Compound; Symmetry; Case; Theory; Remark; Seebeck coefficient at 900 K and a carrier concentration of 1e+18 cm⁻³ [μV/K]; Seebeck coefficient at 900 K and a carrier concentration of 1e+19 cm⁻³ [μV/K]; Seebeck coefficient at 900 K and a carrier concentration of 1e+20 cm⁻³ [μV/K]; Seebeck coefficient at 900 K and a carrier concentration of 1e+21 cm⁻³ [μV/K]
Au2P3; C2/m; hole transport; r2SCAN + spin-orbit coupling; The undoped crystal's own electrons and holes change the coefficient by 10 μV/K or more up to 10²⁰ per cm³ at 300 K, up to 10²⁰ at 600 K and up to 10²⁰ at 900 K, and the second set's often at heavier doping and lower temperature too. Those values hang on the overlap, and on giving electrons and holes the same relaxation time. r2SCAN can close a real gap. HSE06 gives these bands no gap; 10; 15; 56; 63
pyrite-type P2Pt; -; free carriers (electrons); r2SCAN + spin-orbit coupling; The undoped crystal's own electrons and holes change the coefficient by 10 μV/K or more up to 10¹⁸ per cm³ at 900 K, and the second set's often at heavier doping and lower temperature too. Those values hang on the gap, and on giving electrons and holes the same relaxation time. r2SCAN usually makes a gap too narrow. HSE06 gives these bands a gap of 1.69 eV; -751; -592; -398; -223
H3LiO6Se2; Pc; hole transport; HSE06 + spin-orbit coupling; -; 780; 582; 384; 187
PtGeSe; Pca21; holes; HSE06 + spin-orbit coupling; -; 492; 499; 309; 135